DFT results

Q: What does PBEsol+U, on the structure from r2SCAN, of the electrons alone, at long wavelengths give for Cd3MnTe4 (#121)?
A: The refractive index is 2.874 and the birefringence is 0.003.

Task: estimate the HSE06 hybrid DFT result for Ba3NiO4 (#167).
Answer: computed band gap 3.54 eV

Q: What does r2SCAN meta-GGA give for Ba2Mg3InGe4 (#115)?
A: The plasma frequency is 4.38 eV, the rms Fermi velocity is 11.2 ×10⁵ m/s, the resistivity times mean free path is 31.4 ×10⁻¹⁶ Ω m², the lowest plasma frequency is 0.86 eV, the highest plasma frequency is 5.33 eV and the resistivity times mean free path along best axis is 21.6 ×10⁻¹⁶ Ω m².

Q: What does r2SCAN meta-GGA give for La4In3Sn (#139)?
A: The mean Bader basin volume (La) is 26.2 Å³, the mean Bader basin volume (In) is 34.9 Å³ and the mean Bader basin volume (Sn) is 38.1 Å³.

Task: estimate the PET-MAD-S 1.6 (machine-learned potential) result for Rh4CuZnGa2 (#123) (P4/mmm site ordering, fraction of unlike pairs = 33%).
Answer: volume 13.2 Å³/atom

Task: estimate the r2SCAN meta-GGA result for Ir3Zn2Si (#65).
Answer: reflectance (450 nm) 45 %, reflectance (550 nm) 45 %, reflectance (633 nm) 47 % and reflectance (650 nm) 47 %

Task: estimate the r2SCAN+rVV10 with HSE06 band edges result for cubic MnS(100) on a scheelite CaWO4(001) substrate.
Answer: valence offset (film less substrate) 3.67 eV and conduction offset (film less substrate) 0.91 eV

Q: What does r2SCAN meta-GGA give for Ag2Mn2TaS6 (#12)?
A: The states at the Fermi level per eV per atom of its element (Ag 4d) is 0.057, the states at the Fermi level per eV per atom of its element (Mn 3d) is 0.37, the states at the Fermi level per eV per atom of its element (Ta 5d) is 0.20 and the states at the Fermi level per eV per atom of its element (S 3p) is 0.24.

Task: estimate the r2SCAN meta-GGA result for NiSiAsP2 (#8).
Answer: absorption of a small sphere in water (400 to 700 nm) 10 μm²/μm³ and absorption of a small sphere in water (700 to 1350 nm) 6.8 μm²/μm³

Q: What does r2SCAN+U give for VAs2O7 (#4)?
A: The Neel temperature is 5.7 K, the mean field temperature is 8.5 K, the Curie Weiss temperature is 2.2 K, the magnon bandwidth is 6.8 meV, the fastest magnon speed is 1.3 km/s and the slowest magnon speed is 0.74 km/s.

Q: What does r2SCAN meta-GGA give for CaMgAuAl (#38)?
A: The interband ε2 (0.5 eV) is 80, the interband ε2 (0.75 eV) is 46, the interband ε2 (1 eV) is 36, the interband ε2 (1.25 eV) is 20, the interband ε2 (1.5 eV) is 16 and the interband ε2 (2 eV) is 18.

Q: What does r2SCAN meta-GGA give for U3TiGe5 (11-20) (#193)?
A: The work function is 3.37 eV.

Task: estimate the r2SCAN meta-GGA result for N at the O position (N_O) in hexagonal La2O3 (#164).
Answer: transition level above valence band (0/-1) 1.57 eV

Q: What does r2SCAN meta-GGA give for Y6ZnIn (#139)?
A: The elastic constant (C11) is 93.5 GPa, the elastic constant (C12) is 20.3 GPa, the elastic constant (C13) is 39.6 GPa, the elastic constant (C33) is 64.9 GPa, the elastic constant (C44) is 46.8 GPa and the elastic constant (C66) is 30.0 GPa.

Task: estimate the r2SCAN with HSE06 band edges result for Dy at the Sc position (Dy_Sc) in Sc4C3 (#220) (growth conditions giving the lowest defect formation energy).
Answer: formation energy with Fermi level in mid gap 0.42 eV

Task: estimate the r2SCAN meta-GGA result for Ba4Mg6F19 (#197).
Answer: states at the Fermi level 0.11 per eV per atom